Simulation summary

Compound & Space group & System & Functional & Remark & Result \\
\hline
MgSnP & C2/m, no. 12 & - & r²SCAN+rVV10 & - & solar absorptance of an opaque sample 66 %; visible transmittance T_vis at a film thickness of 10 nm 50 %; width of the hyperbolic region 0.00 eV; average interband contribution to Im(ε) in the 800–2500 nm range 4.5 \\
Zr6CON & P4_2nm, no. 102 & - & r²SCAN & - & Bader volume averaged over Zr sites 18.2 Å³; Bader volume averaged over C sites 15.3 Å³; Bader volume averaged over O sites 10.8 Å³; Bader volume averaged over N sites 12.5 Å³ \\
amorphous Ge30As21Se49 & - & - & r²SCAN+rVV10 & a learned potential made the glass & specific mass 4.51 g/cm3 \\
Pd8BiSb2 & P-1, no. 2 & - & r²SCAN & - & EFG tensor eigenvalue Vzz for Bi 40.5 ×10²¹ V/m²; electric field gradient asymmetry η at the bismuth nucleus 0.91; Bi quadrupolar coupling magnitude 413 MHz; highest Bi NQR frequency 64.0 MHz; EFG tensor eigenvalue Vzz for Sb -9.67 ×10²¹ V/m²; electric field gradient asymmetry η at the antimony nucleus 0.65 \\
SrPtF6 & R-3m, no. 166 & - & r²SCAN & - & ratio of bulk modulus to shear modulus 2.70; longitudinal sound velocity 4.00 km/s; transverse wave speed cT 1.99 km/s; mean sound speed 2.23 km/s; Debye temperature 281 K; lower limit of lattice thermal conductivity 0.79 W/m·K \\
Pd7Pt3 & C2/m, no. 12 & - & r²SCAN with spin–orbit coupling & - & dimensionless magnetic hardness (κ) 6.62; theoretical maximum energy product 16 kJ/m³; total spin magnetisation (μ₀M_spin) 0.29 T \\
Sc4AsP3 & Cmmm & - & r²SCAN & metallic, and in good metals electrons carry most of the heat & electronic contribution to the thermal conductivity at 300 K (Wiedemann–Franz law) 40 W/m·K; ratio of bulk modulus to shear modulus 1.48; longitudinal sound velocity 7.10 km/s; transverse wave speed cT 4.23 km/s; mean sound speed 4.69 km/s; Debye temperature 521 K; lower limit of lattice thermal conductivity 1.2 W/m·K \\
SnS2 (stannic sulfide) & Fd-3m, no. 227 & tin-on-sulfur antisite & r²SCAN with HSE06 band edges & further charges may be stable & emission linewidth at 300 K for hole capture by the +2 charge state 0.40 eV \\
Ba10CuZn4W5O30 & C2/m, no. 12 & - & r²SCAN & - & first-neighbor distance r(W–O) 1.89 Å; first-neighbor distance r(Cu–O) 2.06 Å; first-neighbor distance r(Zn–O) 2.08 Å; first-neighbor distance r(Ba–O) 2.82 Å \\
KCu2TcBr8 & P-1 & - & r²SCAN+U+rVV10 & - & atomic volume 28.4 Å³/atom \\
BeCu3O4 & P-43m, no. 215 & - & N12 & doubtful: the cell is unstable against strain in DFT & G_VRH 52.80 GPa; Young's modulus (Voigt–Reuss–Hill average) 143.5 GPa; elastic stiffness c11 225.3 GPa; elastic stiffness c12 142.2 GPa; elastic stiffness c44 61.93 GPa; νH 0.359 \\
LaCrAl11 & C2/m & - & r²SCAN & - & elastic constant C44 55.8 GPa; elastic constant C55 47.8 GPa; elastic constant C66 54.8 GPa; elastic constant C15 -0.2 GPa; elastic constant C25 -8.3 GPa; elastic constant C35 5.1 GPa \\
Ce2Ru2Al & Cmce, no. 64 & - & r²SCAN & - & Bader volume averaged over Ce sites 20.8 Å³; Bader volume averaged over Ru sites 24.5 Å³; Bader volume averaged over Al sites 11.9 Å³ \\
CeCdI6 & P-31m, no. 162 & - & r²SCAN+rVV10 & - & atomic volume 41.4 Å³/atom \\
Sc12Co6In & Im-3 & (310) surface & r²SCAN & - & surface energy 1.50 J/m^2 \\
Rb2PtTe2 & C2/m, no. 12 & bismuth-for-platinum substitution, substituted fraction x = 1/7 & r²SCAN+rVV10 & doubtful: it includes the strain energy of another functional's geometry & ΔE_sub 1.11 eV \\
Rb3PrTb2S6 & C2/m, no. 12 & - & r²SCAN+rVV10 & - & mh* (∥ a) 0.65 m_0; hole effective mass along b 0.65 m_0; effective hole mass along the ab-plane normal 4.1 m_0 \\
Au3SiP7 & P2_1/m, no. 11 & - & r²SCAN & - & incompressibility 101 GPa \\
Na2CeNpCl8 & P-1, no. 2 & - & r²SCAN+U & - & 3p-projected electron count per Cl site in the occupied bands 5.5; chlorine 3p band centre (filled states only, valence band top at zero) -3.02 eV \\
cubic perovskite BaMoO3 & - & - & rev-vdW-DF2 & - & density of states within about 0.4 eV of the Fermi energy 0.408 states/eV per atom \\
Li16Nb2ON8 & R-3, no. 148 & temperature: 600 K & r²SCAN & - & phonon thermal conductivity (κph) 3.0 W/m·K; phonon thermal conductivity of the isotopically pure crystal 3.0 W/m·K; κph with boundary scattering for 100 nm grains 2.8 W/m·K; phonon thermal diffusivity 0.77 mm²/s; ρc_v 3.94 MJ/(m³ K); heat-capacity-weighted anharmonic linewidth (% of frequency) 7.6 \\
SrMnCoAs2 & I-4m2, no. 119 & - & r²SCAN & - & enthalpy of formation -0.72 eV per atom \\
Cu2OI & I-42d, no. 122 & - & HSE06 & - & calculated single-spin-channel band gap 2.84 eV \\
Sr2Ir12Si7 & P-3, no. 147 & - & r²SCAN & - & real part of the dielectric function at 633 nm 0.91; imaginary relative permittivity (2nk) at 633 nm 23 \\
KTaB2O6 & Pmn2_1, no. 31 & negative charge carriers (e⁻) & HSE06 with spin–orbit coupling & - & maximum PF/τ at 300 K with a Seebeck coefficient of at least 100 μV/K in magnitude 7.2 ×10¹⁰ W/(m K² s) \\
LuCuSn2 & P4/nmm, no. 129 & - & HSE06 & doubtful: it includes the strain energy of another functional's geometry & enthalpy of formation -0.44 eV per atom \\
KAgZn2Cl6 & C2/c, no. 15 & - & r²SCAN+rVV10 & - & 3p-projected electron count per Cl site in the occupied bands 5.7; chlorine 3p band centre (filled states only, valence band top at zero) -2.50 eV \\
orthorhombic CaVO3 & - & - & r²SCAN & - & atomic volume 10.7 Å³/atom \\
YScGe2O7 & C2, no. 5 & p-type conduction & HSE06 with spin–orbit coupling & - & maximum power factor per unit relaxation time (PF/τ) at 300 K 10 ×10¹⁰ W/(m K² s); maximum power factor per unit relaxation time (PF/τ) at 600 K 18 ×10¹⁰ W/(m K² s); maximum power factor per unit relaxation time (PF/τ) at 900 K 21 ×10¹⁰ W/(m K² s) \\
RbSmO2 & R-3m, no. 166 & zirconium-for-samarium substitution, under the most favorable growth conditions for the defect & r²SCAN with HSE06 band edges & further charges may be stable & E_f(q = +1, EF = E_VBM) -3.25 eV; E_f(q = 0, EF = E_VBM) 1.40 eV \\
La3Fe2Cu2Si4 & Immm & - & r²SCAN & - & Bader partial charge averaged over La sites 1.49 e; Bader partial charge averaged over Fe sites -0.03 e; Bader partial charge averaged over Cu sites -0.57 e; Bader partial charge averaged over Si sites -0.82 e \\
Cmc21 Si2N2O(100) on Pnma Ca2SiO4(010) & - & - & r²SCAN+rVV10 & - & shortest interatomic distance across the interface 1.63 Å \\